DFT results

Zn2BeO3 (Imm2) | hybrid DFT (HSE06) | total magnetic moment: 0.00 μB per formula unit
CaFe4O6 (Cmcm) | r2SCAN+rVV10 | total magnetic moment: 0.00 μB per formula unit
K2MnI6 (Fm-3m) | optB86b-vdW (remark: another spin order may be lower) | total magnetic moment: 3.11 μB per formula unit
1T-CrS2 | r2SCAN+rVV10 | total magnetic moment: 2.12 μB per formula unit